First-principles data

PBEsol run on Sr2SnF8 (strontium tin fluoride) [C2/m] finished: onset energy of strong light absorption (abs. coeff. 10/μm) = 6.441 eV, reflectivity R(λ = 589 nm) = 4.210 %, index of refraction n for 589 nm light = 1.516, extinction coefficient k at 589 nm = 0.000, index of refraction n for 193 nm light = 1.696, extinction coefficient k at 193 nm = 0.151
Hartree-Fock run on ordered AgCNTe0.75S0.25 [Pm], +3% biaxial strain in the (001) plane finished: onset energy of strong light absorption (abs. coeff. 10/μm) = 9.006 eV, reflectivity R(λ = 589 nm) = 6.283 %, index of refraction n for 589 nm light = 1.669, index of refraction n for 193 nm light = 1.828, extinction coefficient k at 193 nm = 0.000
HSE12s run on PbAg2Se2 (lead silver selenide) [I4/mmm] finished: onset energy of strong light absorption (abs. coeff. 10/μm) = 1.454 eV, reflectivity R(λ = 589 nm) = 42.63 %, index of refraction n for 589 nm light = 4.184, extinction coefficient k at 589 nm = 1.516, index of refraction n for 193 nm light = 1.521, extinction coefficient k at 193 nm = 1.575
HSE06 run on CaAu2Se4 (calcium gold selenide) [I4_1/a], at 1 GPa finished: onset energy of strong light absorption (abs. coeff. 10/μm) = 1.573 eV, reflectivity R(λ = 589 nm) = 42.36 %, index of refraction n for 589 nm light = 3.805, extinction coefficient k at 589 nm = 1.821, index of refraction n for 193 nm light = 2.016, extinction coefficient k at 193 nm = 1.947
MS0 run on HfO3 (hafnium oxide) [Cmcm] finished: onset energy of strong light absorption (abs. coeff. 10/μm) = 6.506 eV, reflectivity R(λ = 589 nm) = 11.51 %, index of refraction n for 589 nm light = 2.027, extinction coefficient k at 589 nm = 0.000, index of refraction n for 193 nm light = 2.647, extinction coefficient k at 193 nm = 0.131
HSE06 run on SiC2N4 [Pn-3m], +3.6% biaxial strain in the (111) plane finished: onset energy of strong light absorption (abs. coeff. 10/μm) = 5.725 eV, reflectivity R(λ = 589 nm) = 5.550 %, index of refraction n for 589 nm light = 1.616, extinction coefficient k at 589 nm = 0.000, index of refraction n for 193 nm light = 2.265, extinction coefficient k at 193 nm = 1.145
mBJ run on ordered Sn0.5Ge0.5O2 [Cmmm] finished: onset energy of strong light absorption (abs. coeff. 10/μm) = 5.128 eV, reflectivity R(λ = 589 nm) = 8.839 %, index of refraction n for 589 nm light = 1.846, extinction coefficient k at 589 nm = 0.000, index of refraction n for 193 nm light = 2.032, extinction coefficient k at 193 nm = 0.254
r2SCAN run on Al2GeO5 [Pnnm] finished: onset energy of strong light absorption (abs. coeff. 10/μm) = 6.176 eV, reflectivity R(λ = 589 nm) = 6.672 %, index of refraction n for 589 nm light = 1.696, extinction coefficient k at 589 nm = 0.000, index of refraction n for 193 nm light = 1.966